Formula	Symmetry	Case	Method	Surface electron affinity (EA) [eV]
K2HgGeSe4	I-42m, No. 121	(100)-oriented surface, 11.9 Å thick film	BLYP	3.21
strontium phosphide (Sr3P14)	P2_1/c, No. 14	(010)-oriented surface, terminated by a half-occupied layer of SrP2 over P, from the bulk band edges	DFT (r2SCAN)	2.36
Pb3P2S8	P213	(100) surface, ending in S (out of 3 S) over S, Pb, 2 S (out of 3 S) and P, from the bulk band edges	r2SCAN+rVV10	3.67
lanthanum tungsten oxide (La3WO7)	P2_1/m, No. 11	(12-1)-oriented surface, terminated by O over O and O, from the bulk band edges	r2SCAN+U	2.49